First-principles data

We ran DFT (PBEsol) on Ga₅P₂As₂Sb (Imm2, orthorhombic) and found that its cell volume is 452.8 Å³ and its number of atoms in the cell is 20.
When IrRhSrGe₂ (I4̄m2, tetragonal) is calculated with WC, the volume of the unit cell is 187.8 Å³, the number of formula units Z is 2 and the volume per atom is 18.78 Å³.